{"formula": "SnB2TiSe6", "sg": "R-3", "xc": "revTPSS", "cell volume (hexagonal axes) [Å³]": 700.9, "number of formula units Z": 3}
{"formula": "Br10 Cs1 P2 Rb3", "sg": "#25", "xc": "DFT-PBEsol", "cell volume [Å³]": 562.5, "number of formula units Z": 1, "volume per atom [Å³]": 35.15}
{"formula": "Nd1 Ni1 O3", "sg": "#62", "xc": "PBE+U", "cell volume (20 atoms) [Å³]": 231.0}
{"formula": "Ce2N2Se", "sg": "P-3m1", "xc": "DFT-PBEsol", "cell volume [Å³]": 90.50, "number of formula units Z": 1}
{"formula": "simple cubic Ge", "sg": "Pm-3m", "xc": "SCAN", "cell volume (1 atom) [Å³]": 19.19}
{"formula": "Mo2PtAu", "sg": "Cmmm", "xc": "DFT-r2SCAN", "cell volume (8 atoms) [Å³]": 125.2, "volume per atom [Å³]": 15.65}
{"formula": "Pt4BiAs4P2", "sg": "Cc", "xc": "DFT-r2SCAN", "cell volume (Z = 4) [Å³]": 821.9}
{"formula": "Ge1 Te3", "sg": "#25", "xc": "r2SCAN+rVV10", "cell volume [Å³]": 120.2, "number of atoms in the cell": 4}
{"formula": "Ga1 In2 P1 Sb2", "sg": "#156", "xc": "PBE0-1/3+SOC", "cell volume [Å³]": 351.1, "number of atoms in the cell": 12}
{"formula": "Mo1 S6 Ta1 W1", "sg": "#8", "xc": "PBE+D3(BJ)", "cell volume [Å³]": 316.5, "number of formula units Z": 2, "volume per atom [Å³]": 17.58}
{"formula": "O4 V1 Zr1", "sg": "#65", "xc": "r2SCAN+U", "cell volume (Z = 2) [Å³]": 136.0, "volume per atom [Å³]": 11.33}
{"formula": "Sc6MgAg5", "sg": "Immm", "xc": "DFT-r2SCAN", "cell volume [Å³]": 488.2, "number of atoms in the cell": 24, "volume per atom [Å³]": 20.34}
{"formula": "rock-salt indium nitride", "xc": "DFT-r2SCAN", "cell volume (8 atoms) [Å³]": 101.4}
{"formula": "Ga3AlSb4", "sg": "Pm", "xc": "DFT-PBEsol", "cell volume [Å³]": 229.3, "number of formula units Z": 1, "volume per atom [Å³]": 28.66}
{"formula": "ordered CdS₀.₂₅Se₀.₂₅Te₀.₅", "sg": "#12", "xc": "DFT (LDA)", "cell volume (16 atoms) [Å³]": 377.9, "volume per atom [Å³]": 23.62}
{"formula": "Nb4CuIn", "sg": "I422", "xc": "MACE-MPA-0 (machine-learned potential)", "cell volume [Å³]": 215.8, "number of atoms in the cell": 12, "volume per atom [Å³]": 17.99}